First-principles data

When Sr3Ru2O7 (space group I4/mmm) is calculated with r²SCAN, the states at the Fermi level per eV per atom of its element (Sr 4d) is 0.021, the states at the Fermi level per eV per atom of its element (Ru 4d) is 0.69 and the states at the Fermi level per eV per atom of its element (O 2p) is 0.085. We ran r2SCAN+rVV10 on the monolayer MoSe₂/Pd (110) interface and found that its unrelaxed work of separation is 1.41 J/m², its spacing is 2.23 Å, its work function of the contact is 4.82 eV and its change of vacuum level on adding the sheet is -0.0862 eV. When Ni on Bi's site in tetradymite (Bi2Te2S) (space group R-3m) is calculated with r2SCAN+rVV10 with HSE06 band edges, the zero phonon line (electron capture at charge 0) is 0.55 eV, the relaxation energy (electron capture at charge 0) is 0.37 eV, the mean phonon energy (electron capture at charge 0) is 20 meV, the lower bound on the Huang Rhys factor (electron capture at charge 0) is 18.4 and the classical barrier to nonradiative capture (electron capture at charge 0) is 0.02 eV. When the (0 0 1) surface plane of tetragonal YCu₄ (space group I4/mmm) (film 4.4 angstroms in thickness) is calculated with GGA-PBEsol, the density of states within about 0.2 eV of the Fermi level is 0.576 states/eV per atom. When triclinic La₄Ti₃O₁₂ (space group P1̄) is calculated with r²SCAN, the mean Bader charge (La) is 2.16 e, the mean Bader charge (Ti) is 2.27 e and the mean Bader charge (O) is -1.29 e. We ran r²SCAN on tetragonal Gd₂Ge₂O₇ (space group P4₁2₁2) and found that its elastic constant (C11) is 247 GPa, its elastic constant (C12) is 97.0 GPa, its elastic constant (C13) is 81.3 GPa, its elastic constant (C33) is 269 GPa, its elastic constant (C44) is 36.1 GPa and its elastic constant (C66) is 50.1 GPa. We ran r²SCAN on orthorhombic Ta₆W₅Mo (space group Immm) and found that its states at the Fermi level per eV per atom of its element (Ta 5d) is 0.50, its states at the Fermi level per eV per atom of its element (W 5d) is 0.79 and its states at the Fermi level per eV per atom of its element (Mo 4d) is 0.72. When PdS2 (space group Pnnm) is calculated with r²SCAN, the absorption of a small sphere in water (400 to 700 nm) is 24 μm²/μm³ and the absorption of a small sphere in water (700 to 1350 nm) is 12 μm²/μm³. When P-3m1 HfS2(0001) on Immm Sr2PdO3(001) is calculated with r2SCAN+rVV10, the work of separation is 0.594 J/m², the shortest distance across is 3.10 Å and the interface dipole is 2.53 eV. We ran r2SCAN+U on monoclinic Bi₂MnF₁₁ (space group C2/c) and found that its states at the Fermi level is 0.12 per eV per atom. When cubic Ni(NO₃)₂ (space group Pa3̄) (temperature: 300) is calculated with r2SCAN+U, the share of the heat-carrying phonons' scattering that is by four-phonon collisions at 300 K by the Boltzmann equation in r2SCAN+U is 39.9 % and the free path beyond which half of the heat is carried at 300 K by the Boltzmann equation in r2SCAN+U is 9.3 nm. We ran r²SCAN on La2Ni3Ge5 (space group Ibam) and found that its volume is 17.6 Å³/atom. We ran r2SCAN+rVV10 on the (2 1 0) surface plane of cubic RuSe₂ and found that its surface energy is 1.61 J/m2. We ran r²SCAN on triclinic Ni₆Pt₅ (space group P1) and found that its states at the Fermi level per eV per atom of its element (Ni 3d) is 0.82 and its states at the Fermi level per eV per atom of its element (Pt 5d) is 0.45. We ran r2SCAN+rVV10 shifted to the HSE06 gap on monoclinic Rb₂Li₂CeSe₄ (space group C2/m) and found that its refractive index at 589 nm (nearly perpendicular to the ab plane) is 2.38, its refractive index at 589 nm (at 9° from a) is 2.70 and its refractive index at 589 nm (along b) is 2.77. When monoclinic Cu₂ZnSiSeS₃ (space group Cm) is calculated with HSE06, the electronic permittivity is 6.32, the refractive index is 2.51, the birefringence is 0.071, the reflectance below the gap is 0.186 and the electronic polarisability is 22.8 Å³ per formula unit. We ran HSE06 on P 2p3/2 core electrons in cubic ordered InAs₀.₂₅P₀.₇₅ (space group P4̄3m) and found that its binding energy from the valence band top is 127.79 eV. We ran HSE06 on Mg2Hg3STe4 (space group R3m) and found that its calculated band gap is 0.33 eV. When monoclinic BaZn(SeO₃)₂ (space group P2₁/c) is calculated with r²SCAN, the formation energy is -1.63 eV/atom. We ran PET-OMat-S (machine-learned potential) on Al2Se3 (space group R-3c) (on the lattice of Cr2Se3) (remark: without LO-TO splitting) and found that its highest zone-center phonon is 365 cm-1. When the (20-3) surface of Sc2Zr3N4 (space group C2/m) is calculated with r²SCAN, the work function is 2.68 eV. We ran r²SCAN on ZrCuAg2 (space group Pmm2) and found that its quadrupole coupling size (Cu) is 4.79 MHz and its highest NQR line (Cu) is 2.41 MHz. When orthorhombic ScHfGe₄ (space group Amm2) is calculated with r²SCAN, the bulk modulus is 101 GPa. When substitutional Au on the Mg site (AuMg) (site 5 of 7) in orthorhombic Mg₁₄ZrAl (space group Amm2) (1-in-28 replacement) is calculated with r2SCAN+rVV10, the density of states within about 0.4 eV of the Fermi level is 0.420 states/eV per atom. When rhombohedral Fr₃Cu₃Sb₂ (space group R3̄m) is calculated with r2SCAN+rVV10, the nearest neighbours (Cu–Sb) is 2.50 Å and the nearest neighbours (Fr–Cu) is 3.84 Å. When C14H14N2O (space group P-1) is calculated with r2SCAN+rVV10 shifted to the HSE06 gap, the onset of direct absorption at 1 per μm is 2.88 eV, the calculated onset above band gap is 0.05 eV, the onset of direct absorption at 10 per μm is 3.29 eV, the direct absorption at 589 nm is 0.00 per μm and the efficiency of an ideal solar cell 0.5 μm thick by direct absorption is 5.9 %. We ran r2SCAN with spin–orbit coupling on mobile electrons in cubic Li₁₀B₁₄O₂₅Cl₂ (space group F23) and found that its Seebeck coefficient at 300 K (doping 1e+18 per cm³) is -549 μV/K, its Seebeck coefficient at 300 K (doping 1e+19 per cm³) is -352 μV/K, its Seebeck coefficient at 300 K (doping 1e+20 per cm³) is -167 μV/K and its Seebeck coefficient at 300 K (doping 1e+21 per cm³) is -21 μV/K. When the (0 0 1) surface plane of tetragonal Nd₁₀Au₃As₈O₁₀ (space group I4/m) (terminated by Au₃As₈ over Nd) is calculated with r²SCAN, the work function is 5.26 eV. We ran r2SCAN+U on monoclinic Li₄MnTiO₆ (space group C2) and found that its energy above hull is 6 meV/atom and its density is 3.67 g/cm³. We ran r²SCAN on tetragonal LaSc₄In₅ (space group P4/mmm) and found that its formation energy is -0.53 eV/atom. We ran r2SCAN+rVV10 on LiInThCl6 (space group P-31c) and found that its energy above hull is 63 meV/atom, its cohesive energy is 4.13 eV/atom, its density is 3.48 g/cm³ and its formation energy with spin-orbit coupling is -2.078 eV/atom. When Hf2Pd2InBi (space group I-42d) is calculated with HSE06 with spin–orbit coupling, the undoped Seebeck coefficient (300 K) is -194 μV/K, the undoped Seebeck coefficient (600 K) is -87 μV/K and the undoped Seebeck coefficient (900 K) is -59 μV/K.